[MACE-MPA-0 (machine-learned potential)] tetragonal SnHfSr2O6 (I4/m): unit cell volume = 275.4 Å³, number of formula units Z = 2
[HSE06+D3] BeCl2 (Cmce): unit cell volume = 205.2 Å³, number of formula units Z = 4, volume per atom = 17.10 Å³
[PBEsol] Ba2ZrSnO6 (Fm-3m): unit cell volume (40 atoms) = 571.0 Å³
[PBE] orthorhombic Mn4Sc5Si6 (Immm): unit cell volume (30 atoms) = 484.2 Å³, volume per atom = 16.14 Å³
[N12] tetragonal PbSnZn2Sb4 (I-4): unit cell volume (16 atoms) = 513.3 Å³
[RPBE] Nb4Si2CN (P-3m1): unit cell volume = 113.7 Å³, number of atoms in the cell = 8, volume per atom = 14.22 Å³
[PET-OMat (a learned potential that was trained on PBE), at its own relaxed structure and not DFT's] indium phosphide (InP): unit cell volume (Z = 4) = 211.6 Å³
[r²SCAN] Ge2Bi2S2Te3 (Cm): unit cell volume = 572.3 Å³, number of atoms in the cell = 18